Calculated properties

PdAg (space group C2/m, #12); r2SCAN meta-GGA; plasma frequency: 5.49 eV; Fermi-surface rms average of v$_F$: 7.52 ×10⁵ m/s; ρ·λ: 13.3 ×10⁻¹⁶ Ω m²; min. plasma freq.: 4.78 eV; largest principal value of ω$_p$: 6.00 eV; resistivity–mean free path product along the best axis: 10.8 ×10⁻¹⁶ Ω m²
Ba6AuP2N (space group P21/c); r²SCAN+rVV10; plasma frequency: 0.69 eV; Fermi-surface rms average of v$_F$: 2.03 ×10⁵ m/s; ρ·λ: 218 ×10⁻¹⁶ Ω m²; min. plasma freq.: 0.38 eV; largest principal value of ω$_p$: 1.01 eV; resistivity–mean free path product along the best axis: 109 ×10⁻¹⁶ Ω m²